Ca₁₁Re₄O₂₄ in I4₁, No. 80 / r²SCAN / stiffness matrix element C11 208 GPa / stiffness matrix element C12 78.9 GPa / stiffness matrix element C33 99.1 GPa / stiffness matrix element C44 49.0 GPa / stiffness matrix element C66 56.9 GPa
WMo₂GaB₃ in Cmcm, No. 63 / r²SCAN / bulk modulus B0 279 GPa
Hf3IrPd2Al3 in P-62m / r²SCAN / imaginary part of the interband dielectric function at 3 eV 12 / imaginary part of the interband dielectric function at 5 eV 11
In₂TaNb₂S₆ in R32, No. 155 / r²SCAN+rVV10 / C_abs/V of a small sphere in water (400–700 nm) 8.8 μm²/μm³ / C_abs/V of a small sphere in water (700–1350 nm) 2.4 μm²/μm³
Bi₂O₂Se in Immm, No. 71, using the Bi₂O₂S cell parameters / GGA-PBEsol / highest zone-center phonon frequency of the computed cell 520.7 1/cm
CsLiHgTe₂ in I-4m2, No. 119, Li vacancy (V_Li), defect formation energy minimized over growth conditions / r²SCAN+rVV10 with HSE06 band edges (remark: further charges may be stable) / formation energy ΔEf with the Fermi level at the center of the bandgap 0.21 eV
C-type GaP3O9 in Cc / r²SCAN / energy above the convex hull 0.0 meV/atom / energy of cohesion 5.25 eV/atom / density ρ 3.31 g/cm³
Co₂NiCu₃Sn₆ in R-3, No. 148, pressurized to 8 GPa / PET-OMAD-S (machine-learned potential) / lowest optical-branch frequency at the BZ center (negative for an imaginary mode) 80.00 1/cm
2H-TaSe₂ in P6₃/mmc, No. 194, Au substituting for Ta (Au_Ta), 1 out of 8 / rVV10 (remark: doubtful: the cells may differ in a second way, such as a distortion that only some of them made, so their differences needn't come from the stated change) / density of states within about 0.4 eV of the Fermi energy 0.511 states/eV per atom
AgBi2F11 in Ibam / HSE / calculated Eg^dir 0.19 eV / calculated E_gap with SO coupling 0.16 eV / calculated smallest direct gap including spin–orbit coupling (SOC) 0.16 eV
Si₂SeS₃ in Cm, No. 8, F substituting for S (F_S), 2a position with (x, y, z) = (0.12, 0, 0.91) / r²SCAN+rVV10 with HSE06 band edges / ZPL energy for electron capture by the +1 charge state 2.16 eV / classical barrier for electron capture by multiphonon emission at a center of charge +1 0.04 eV
Ba₂Au in P-3m1, No. 164 / HISS / density of states within about 0.4 eV of the Fermi energy 0.729 states/eV per atom
K₄Ti₄OI₁₂ in Cm, No. 8 / r²SCAN+U+rVV10 / electron effective mass at 14° from the normal to the bc plane 24 m_e
Ba₂SrSn₂O₇ in I4/mmm, No. 139, pressurized to 10 GPa / MS-PBEl (remark: doubtful) / direction-averaged hole mass mh (harmonic mean) 2.401 m_e
I41md NbAs(001) on Pca21 CoAsS(010) / r²SCAN+rVV10 with HSE06 band edges (remark: this method failed a lab check: a barrier's change between two metals on one substrate) / φBn 0.69 eV / φBp 1.09 eV
BaAu₂(SO₄)₄ in C2/m, No. 12, at T = 300 K / r²SCAN / cubic-to-harmonic force ratio in percent at classical thermal displacements 13